| compound | symmetry | system | method | defect formation energy at the valence band maximum (q = 0) [eV] | defect formation energy at the valence band maximum (q = -1) [eV] |
|---|---|---|---|---|---|
| tetragonal niobium iridium gallium antimonide Nb2Ir2GaSb | No. 122 | point defect Ge_Sb, in the growth limit that most favours this defect | r2SCAN with HSE06 band edges | 0.65 | 0.66 |